First-principles data

[r²SCAN] Li3Rh2H9 [#164]: total magnetic moment per formula unit = 0.00 μB
[r²SCAN] Sc6Cr2InS3 [C2/m] (remark: not the ground state): net moment m per formula unit = 8.05 μ_B
[HSE06] Sr5Ti2N6 [#15]: net moment = 0.00 μB/formula unit
[r²SCAN] beta-iron monoboride [#62]: total magnetic moment per formula unit = 0.00 μB
[HSE06] ScO(OH) [Pmn21]: net magnetic moment = 0.00 μB per formula unit
[r²SCAN] SrCa2Pt [#62]: total spin moment = 0.00 μB per formula unit
[r²SCAN] Y3Sb2Te [I4/mmm]: magnetic moment = 0.00 μB/formula unit
[r²SCAN] MgRuSi [#107]: net moment = 0.00 μB/formula unit
[r2SCAN+rVV10] Mg3Ni2Ga9 [#71]: net magnetic moment = 0.00 μB per formula unit
[r²SCAN] Li2CuGaP2 [#122]: net moment m per formula unit = 0.00 μ_B
[PBEsol] FeCo3 [#139]: total magnetic moment = 7.29 μB per formula unit
[r²SCAN] Mn5MoSi2 [#115] (remark: doubtful; another spin order may be lower): total spin moment = 7.26 μB/formula unit